First-principles data

Formula, Symmetry, System, Functional, Remark, Result
orthorhombic Ba2Ag2ZnO2Se2, Cmce, holes, r2SCAN+SOC, -, maximum power factor divided by relaxation time at room temperature with a Seebeck coefficient magnitude of at least 100 μV/K 4.7 ×10¹⁰ W/(m K² s)
tetragonal TlCl2, I41/a, holes, r2SCAN+SOC, "The holes are so heavy that they may hop rather than move in bands, which the calculation assumes", maximum power factor per unit relaxation time (PF/τ) at room temperature 7.6 ×10¹⁰ W/(m K² s); maximum power factor per unit relaxation time (PF/τ) at 600 K 9.8 ×10¹⁰ W/(m K² s); maximum power factor per unit relaxation time (PF/τ) at 900 K 12 ×10¹⁰ W/(m K² s)